Computed values

compound, symmetry, system, theory, remark, result
PtGeS, P213, -, r²SCAN, -, C11 300 GPa; C12 70.7 GPa; C44 72.4 GPa
Mn6Co5Al, Cmmm, -, r²SCAN, -, D_calc 7.48 g/cm³; ΔE vs. competing phases 71 meV/atom; cohesive energy 4.08 eV atom⁻¹; total density of states (TDOS) at E_F 0.73 per eV per atom
non-crystalline Sn₀.₆₄In₀.₃₆O₁.₈₂, -, -, r²SCAN+rVV10, a learned potential made the glass, "constant-volume specific heat (harmonic approximation, 500 K) 0.431 J/g·K; constant-volume specific heat (harmonic approximation, 600 K) 0.445 J/g·K"
monoclinic ordered CuInS₁.₅Te₀.₅, C2, -, MACE-MPA-0+D3(BJ) (machine-learned potential), -, bulk modulus B_0 63 GPa
orthorhombic BiIn₂S₄, Imma, -, r²SCAN + SOC, "The undoped crystal's own electrons and holes change the coefficient by 10 μV/K or more up to 10²¹ per cm³ at 300 K, up to 10²¹ at 600 K and up to 10²¹ at 900 K, and the second set's often at heavier doping and lower temperature too. Those values, of which some even have their sign reversed, hang on the overlap, and on giving electrons and holes the same relaxation time. r2SCAN can close a real gap. HSE06 gives these bands no gap", "intrinsic charge-carrier density (n_i, 300 K) 2.4e+21 cm^-3; intrinsic charge-carrier density (n_i, 600 K) 2.4e+21 cm^-3; intrinsic charge-carrier density (n_i, 900 K) 2.4e+21 cm^-3"
orthorhombic Ca₂IrGe₃, Fmmm, -, r²SCAN, -, Im ε_inter at ħω = 3 eV 12; Im ε_inter at ħω = 5 eV 6.6
trigonal MgCd₃Hg₂S₆, P3m1, uniaxial [112̄0] strain of +0.8%, SevenNet-l3i5+D3(BJ) (machine-learned potential), -, lowest zone-center optical phonon frequency (negative if imaginary) 18.30 cm⁻¹
monoclinic Y₂CoSnO₆, P2₁/c, -, r²SCAN+U+rVV10, -, D_calc 6.27 g/cm³; ΔE vs. competing phases 12 meV/atom